Computed values

Calculations on Ta4CoAl in P4/mcc with DFT-r2SCAN yield a resistivity times mean free path along worst axis of 18.2 ×10⁻¹⁶ Ω m².

Calculations on Ta5Ga2Ge in No. 140 with DFT-r2SCAN yield a resistivity times mean free path along worst axis of 20.8 ×10⁻¹⁶ Ω m².

With DFT-r2SCAN, we obtain for Y2Pt4Zn3Ga in No. 115 a resistivity times mean free path along worst axis of 18.0 ×10⁻¹⁶ Ω m².

Calculations on SrLa2InO in No. 123 with r²SCAN+rVV10 yield a resistivity times mean free path along worst axis of 35.4 ×10⁻¹⁶ Ω m².

Calculations on CaPtGe2 in No. 71 with DFT-r2SCAN yield a resistivity times mean free path along worst axis of 41.2 ×10⁻¹⁶ Ω m².

With DFT-r2SCAN, we obtain for Tb3Cu4Si4 in No. 71 a resistivity times mean free path along worst axis of 49.4 ×10⁻¹⁶ Ω m².

With r²SCAN+rVV10, we obtain for Ba6PdPt2 in No. 162 a resistivity times mean free path along worst axis of 42.0 ×10⁻¹⁶ Ω m².

With DFT-r2SCAN, we obtain for ZrGeTe in No. 129 a resistivity times mean free path along worst axis of 164 ×10⁻¹⁶ Ω m².

With DFT-r2SCAN, we obtain for Zr2Ta3Ga4 in No. 14 a resistivity times mean free path along worst axis of 33.8 ×10⁻¹⁶ Ω m².

Calculations on Hf2ZrPd4As4 in No. 6 with DFT-r2SCAN yield a resistivity times mean free path along worst axis of 282 ×10⁻¹⁶ Ω m².

With DFT-r2SCAN, we obtain for Hf2TiAl in No. 123 a resistivity times mean free path along worst axis of 18.5 ×10⁻¹⁶ Ω m².

Calculations on ZrTaRu in No. 63 with DFT-r2SCAN yield a resistivity times mean free path along worst axis of 29.5 ×10⁻¹⁶ Ω m².